DFT results

When LaPdCuSb2 [P4/nmm] is calculated with r2SCAN meta-GGA, the volume is 22.4 Å^3/atom.